We ran r²SCAN on the Li2NiIn(110) surface (space group F-43m, cubic) (10.8 Å thick layer) and found that its nearest-neighbor distance averaged over all atoms is 2.580 angstrom, its slab thickness between the outermost nuclei is 9.015 angstrom and its smallest interatomic separation is 2.434 angstrom. When amorphous Hf46La39Zr15 oxide is calculated with r2SCAN+rVV10 (remark: a learned potential made the glass; this method failed its lab check; its conductivities tend to be low), the AF thermal conductivity at 300 K is 0.777 W m-1 K-1 and the thermal diffusivity a (T = 300 K) is 0.332 mm²/s. We ran revTPSS on rock-salt barium sulfide and found that its calculated energy gap is 2.25 eV. In experiments on it, the band gap is 3.8 eV (rock salt). When SrIrGa3 (space group I4mm, tetragonal) is calculated with r²SCAN, the unscreened intraband plasma energy is 5.27 eV, the smallest eigenvalue of the unscreened plasma frequency tensor is 4.40 eV, the position of the lowest plasmon resonance is 13.62 eV, the Q_LSP (−ε′/ε″) at 633 nm is 0.95, the solar absorptance of an opaque sample is 32 % and the T_vis of a 10 nm film is 34 %. We ran r²SCAN on PdP3 (space group Im-3) and found that its (1/ρ)(dρ/dT) at 300 K is 0.43 % per K, its electrical resistivity at 77 K is 8.1 μΩ cm, its ρ_wire (8 nm, 300 K, best of three axes) is 120 μΩ cm, its current-weighted average electron MFP ⟨ℓ⟩ at 300 K is 3.1 nm, its Drude momentum relaxation time at 300 K is 8.2 fs and its Wiedemann–Franz estimate of κ_e at T = 300 K is 7.9 W m-1 K-1. We ran r²SCAN on B1 cadmium sulfide and found that its modulus of rigidity is 38.7 GPa, its Young's modulus E is 100 GPa, its Poisson's coefficient ν is 0.30, its theoretical density is 5.92 g/cm3, its K is 82.5 GPa and its elastic anisotropy index Aᵁ is 0.01. In experiments on CdS (P63mc), the Young's modulus is 42 GPa. In experiments on CdS (hexagonal, P63mc), the shear modulus is 15 GPa (293 K, polycrystal average from single-crystal data), the Poisson's ratio is 0.38 (polycrystal, 293 K), the density is 4.82 g/cm³ (298 K) and the bulk modulus is 59 GPa (293 K, polycrystal average from single-crystal data). We ran r²SCAN on YNiZn2 (space group Cmcm, orthorhombic) and found that its C11 is 130 GPa, its C12 is 72.1 GPa, its C13 is 105 GPa, its C22 is 121 GPa, its C23 is 56.9 GPa and its C33 is 120 GPa. We ran GGA-PBEsol on CaCdZn2S4 (space group Amm2, orthorhombic) (+1.5% strain along the [100] axis, no transverse cell relaxation) and found that its E_strained − E_unstrained is 1.485 meV per atom and its axial stress under uniaxial loading (tensile positive) is 1.367 GPa. When KC6O3NH2Cl2 (space group P-1, triclinic) is calculated with r2SCAN+rVV10, the hull distance is 484 meV per atom, the cohesive energy is 4.92 eV per atom and the theoretical density is 2.00 g/cm3. When SrNiSn3 (space group Pmn2_1, orthorhombic) is calculated with r²SCAN, the reflectivity for light of wavelength 450 nm is 57 %, the reflectivity for light of wavelength 550 nm is 62 %, the reflectivity for light of wavelength 633 nm is 62 % and the reflectivity for light of wavelength 650 nm is 61 %. When AlAsSe3 (space group C2/m, monoclinic) is calculated with rVV10, the V/N is 27.1 A^3/atom. When In2S2Te (space group I4_1md, tetragonal) is calculated with PET-OMAD-S (machine-learned potential), the V/N is 30.9 A^3/atom. When the CaAgP(10-10)/Bi2Se3(0001) heterointerface is calculated with r2SCAN+rVV10 with HSE06 band edges, the valence band offset ΔE_v (positive if lower in Bi2Se3) is 1.45 eV. We ran r²SCAN on Sr3CaAg (space group Cm, monoclinic) and found that its V/N is 43.7 A^3/atom. When a mercury-on-aluminum substitution (site 1 of 3) in InGa4Al3As8 (space group Pm, monoclinic) (substituted fraction x = 1/6) is calculated with HSE, the calculated maximum gap around the Fermi energy is 0.849 eV and the calculated electronic gap between occupied and empty levels is 0.000 eV. We ran MACE-MPA-0 (machine-learned potential) on MgScPdCu (space group F-43m, cubic) and found that its wavenumber of the lowest-lying optical phonon at the Brillouin zone centre (negative if imaginary) is 86.97 cm-1. When SbRh3 (space group Pm-3m, cubic) is calculated with HISS, the V/N is 14.7 A^3/atom. We ran r2SCAN+rVV10 on amorphous Hf31Zr24Mg23Al22 oxide (remark: a learned potential made the glass) and found that its constant-volume specific heat (harmonic approximation, 500 K) is 0.505 J g⁻¹ K⁻¹ and its constant-volume specific heat (harmonic approximation, 600 K) is 0.524 J g⁻¹ K⁻¹. When LaZnGa2 (space group R-3m, rhombohedral) is calculated with GGA-PBEsol, the wavenumber of the lowest-lying optical phonon at the Brillouin zone centre (negative if imaginary) is 78.57 cm-1. We ran r²SCAN on Mg2Ni7P4 (space group Pmn2_1, orthorhombic) and found that its n(Ni 3d) per atom summed over filled states is 8.9, its normalized first moment of the occupied Ni 3d projected density of states about E_F is -2.57 eV, its n(P 3p) per atom summed over filled states is 4.1 and its normalized first moment of the occupied P 3p projected density of states about E_F is -5.35 eV. We ran r²SCAN on Ca2Pd7In12 (space group P-6, hexagonal) and found that its mean Ca Bader volume is 15.7 Å³, its mean Pd Bader volume is 22.9 Å³ and its mean In Bader volume is 21.1 Å³. We ran r²SCAN on CuZn3 (space group Cmcm, orthorhombic) and found that its Fermi-level DOS projected onto Cu 3d orbitals (per eV per Cu atom) is 0.063 and its Fermi-level DOS projected onto Zn 3d orbitals (per eV per Zn atom) is 0.005. We ran r²SCAN on Zr3Al4C6 (space group R-3m) and found that its B_0 is 199 GPa. We ran r²SCAN on Y6InSe3S2 (space group C2/m) and found that its C46 is -13.2 GPa. We ran HSE on a germanium-on-yttrium substitution in cubic yttrium oxide (remark: shallow levels aren't counted) and found that its highest stable charge state q_max is 1 e. When K2Na2SiCN4 (space group Cm, monoclinic) is calculated with GGA-PBEsol (remark: doubtful: the cell and its end members may not have kept one structure), the ΔH_mix relative to K4SiCN4 (C2/m) and Na4SiCN4 (C2/m) is 40.79 meV per atom. We ran r2SCAN+U on Ca5FeSi6O18 (space group P-1) (at 600 K) and found that its median mean free path Λ of thermal energy carriers is 11 nm, its median group velocity v_g of the heat carriers is 3.8 km s⁻¹ and its κ-weighted median phonon relaxation time is 2.5 ps. When La3Ag2Au9 (space group Immm, orthorhombic) is calculated with r²SCAN, the Au–Au nearest-neighbor distance is 2.70 angstrom, the minimum Ag–Au interatomic distance is 2.81 angstrom and the minimum La–Au interatomic distance is 3.24 angstrom. When AgCuCdGeSe4 (space group I-4, tetragonal) is calculated with DD-r2SCANH with spin-orbit coupling, the calculated energy gap is 0.59 eV. We ran r²SCAN on MgAu2Zn6 (space group C2/m, monoclinic) and found that its cell parameter a is 8.156 angstrom, its unit-cell edge length b is 4.327 angstrom, its unit-cell parameter c is 8.367 angstrom, its theoretical density is 9.339 g/cm3, its nearest-neighbor distance averaged over all atoms is 2.625 angstrom and its conventional-cell β is 102.5 °. We ran self-consistent phonons (a learned potential corrected by r2SCAN+rVV10, on DFT's structure as the potential relaxed it when warm) on InGeTe3 (space group P-31m, trigonal) and found that its vibrational free energy at 300 K from SCPH with an r2SCAN-corrected potential is -57.6 meV per atom, its mean atomic volume at 300 K by SCPH with an r²SCAN-corrected machine-learned force field is 32.24 A^3/atom and its lattice anharmonicity σ at 300 K calculated by SCPH with an r2SCAN+rVV10-corrected machine-learning force field is 0.244. We ran HISS+SOC on the (110) surface of TaCoCuAl (space group F-43m) (4.2 Å film) and found that its conduction band minimum below the vacuum level is 4.58 eV.